Computed values

Crystal & Space group & Method & R(450 nm) [%] & R(550 nm) [%] & R(633 nm) [%] & R(650 nm) [%] \\
\hline
Sc2TaC3 & No. 12 & r²SCAN & 40 & 41 & 47 & 48 \\
ZrTi2Ir2In3 & No. 38 & r²SCAN & 53 & 54 & 59 & 60 \\
ZrTaV2Ge2 & No. 99 & r²SCAN & 52 & 54 & 55 & 55 \\
La3PdN & No. 62 & r²SCAN & 32 & 44 & 50 & 50 \\
CaCo3B2 & P6/mmm & r²SCAN & 42 & 42 & 48 & 48 \\
SrLaRh5As2 & No. 123 & r²SCAN & 47 & 55 & 60 & 60 \\
SrYAl4 & No. 216 & r²SCAN & 56 & 61 & 57 & 57 \\
BaSr2In3 & No. 123 & r²SCAN & 62 & 60 & 59 & 60 \\
TiTaNi6 & No. 187 & r²SCAN & 64 & 64 & 61 & 60 \\
Ti2N & No. 164 & r²SCAN & 45 & 49 & 52 & 52 \\
Pd12SnBi3 & No. 123 & r²SCAN & 65 & 65 & 67 & 67 \\
CuAu-type NbIr & - & r²SCAN & 61 & 57 & 52 & 51 \\
La3Rh3Ga8 & No. 71 & r²SCAN & 52 & 57 & 57 & 57 \\
Mn2FeGeN & No. 123 & r²SCAN & 49 & 52 & 54 & 55 \\
InGa2 & Imma & r²SCAN & 86 & 86 & 86 & 86 \\
Sr2PdAu3As4 & No. 115 & r²SCAN & 40 & 36 & 46 & 48 \\
Y6Rh2Ga & No. 71 & r²SCAN & 49 & 54 & 54 & 55 \\
ZrTi4Cu & No. 123 & r²SCAN & 49 & 62 & 62 & 62 \\
La5Pd5Cu2 & No. 12 & r²SCAN & 42 & 46 & 52 & 53 \\
Ba4RhAg2 & C2/m & r²SCAN & 50 & 48 & 48 & 48 \\
MgPd2In2 & No. 127 & r²SCAN & 67 & 66 & 64 & 63 \\
Nb4AuB2S & No. 187 & r²SCAN & 49 & 43 & 50 & 53 \\
MnPd4Au4 & No. 139 & r²SCAN & 51 & 56 & 58 & 59 \\
BaCu5AgP2 & No. 123 & r²SCAN & 36 & 46 & 45 & 43 \\
YMgGe & I4/mmm & r²SCAN & 44 & 43 & 41 & 41 \\
NbW & No. 65 & r²SCAN & 56 & 58 & 60 & 61 \\
HfCo2Ir & No. 123 & r²SCAN & 55 & 59 & 55 & 54 \\
Pd3Pt2In4 & No. 12 & r²SCAN & 44 & 47 & 56 & 59 \\
TaNb2Sb & P42/mmc & r²SCAN & 56 & 56 & 54 & 55 \\
W2Ru5GaB2 & No. 127 & r²SCAN & 52 & 53 & 56 & 57 \\
YAu2Si & No. 63 & r²SCAN & 53 & 52 & 47 & 47 \\
TaNbPdPt & P4mm & r²SCAN & 53 & 57 & 54 & 54 \\